Simulation summary

Compound  Symmetry  System  Method  Cubic-to-harmonic force ratio in percent at classical thermal displacements  Percent of heat-carrying phonon scattering due to four-phonon processes  off-diagonal contribution to lattice thermal conductivity in percent
Ti2ZnN  P63/mmc  at 300 K  r2SCAN  14  11  1